According to PBEsol, Br5SbSr4 in C2/m has a volume of the conventional unit cell (Z = 2) of 743.1 Å³.
At the optB86b-vdW level, P2SSe2 in R-3m shows a unit cell volume (hexagonal axes) of 299.2 Å³ and a number of atoms in the cell of 15.
According to HISS, Ba2MnO6Sn in Fm-3m (remark: not the ground state) has a unit cell volume of 504.1 Å³ and a number of atoms in the cell of 40.
At the r²SCAN level, ordered NbMo3.5W2.5 in Pm shows a unit cell volume (14 atoms) of 224.8 Å³.
According to LDA, InN2Y in R-3m has a unit cell volume (hexagonal axes, 12 atoms) of 156.1 Å³.
According to PET-MAD-S 1.6 (machine-learned potential), HNaSb2Sr3 in Immm has a unit cell volume of 413.0 Å³ and a number of atoms in the cell of 14.
According to PET-OMat-S+D3(BJ) (machine-learned potential), HScO2 in Pmn21 has a unit-cell volume (8 atoms) of 75.78 Å³.
According to LDA, SSeSn in P2 has a unit cell volume (3 atoms) of 78.67 Å³.